Computed values

When Ca6 F1 N1 Si2 in #225 is calculated with DFT (PBEsol), the wavenumber of the lowest-lying optical phonon at the Brillouin zone centre (negative if imaginary) is -56.00 cm⁻¹.
We ran DFT (PBEsol) on Ag2 Cd1 Se4 in #88 (at 4 GPa) (remark: doubtful: the cell's symmetry or starting geometry may have kept it from a lower structure) and found that its wavenumber of the lowest-lying optical phonon at the Brillouin zone centre (negative if imaginary) is 45.78 cm⁻¹.